Computed values

Formula  Space group  Method  Result
Li3Pt2In3  R3m, no. 160  DFT-r2SCAN  cell volume (hexagonal axes, Z = 3) 403.2 Å³
SnPb3CGe3  Amm2, no. 38  MACE-MPA-0 (machine-learned potential)  cell volume (Z = 2) 441.9 Å³; volume per atom 27.62 Å³
IrPt2NiSi4  Pm  DFT-PBEsol  cell volume (8 atoms) 111.6 Å³; volume per atom 13.95 Å³
InSc4N5  I4/m, no. 87  LAK  cell volume 239.1 Å³; number of formula units Z 2; volume per atom 11.96 Å³
GeSiC  P3m1, no. 156  DFT-PBEsol  cell volume (Z = 2) 83.03 Å³; volume per atom 13.84 Å³
dithallium selenide (Tl2Se)  P-3m1, no. 164  optB86b-vdW  cell volume 96.40 Å³; number of formula units Z 1
RbInSeS  P2/m, no. 10  DFT-HSE06  cell volume (Z = 2) 217.0 Å³
Li2V3WO8  C2/c, no. 15  PBE+U  cell volume (56 atoms) 635.0 Å³; volume per atom 11.34 Å³
LaTeF  P4/nmm  DFT-PBEsol  cell volume (6 atoms) 136.0 Å³
CuHg3  Pm-3m, no. 221  DFT-PBEsol  cell volume (Z = 1) 76.72 Å³; volume per atom 19.18 Å³
TaWV2P4  Fmm2, no. 42  DFT-PBEsol  cell volume 444.8 Å³; number of formula units Z 4
BeAg2SnTe4  I-4, no. 82  DFT-HSE06  cell volume 484.9 Å³; number of formula units Z 2
Ca3Pd2Ge7  Cmmm, no. 65  DFT-r2SCAN  cell volume (Z = 2) 487.0 Å³
Zr3B2N2  R-3m, no. 166  DFT-r2SCAN  cell volume (hexagonal axes, Z = 3) 237.7 Å³
TiTaNi5Pt  Pmm2, no. 25  DFT-PBEsol  cell volume 98.14 Å³; number of formula units Z 1; volume per atom 12.27 Å³
Ba2InO3Br  P4/nmm, no. 129  MACE-MPA-0 (machine-learned potential)  cell volume (Z = 2) 297.6 Å³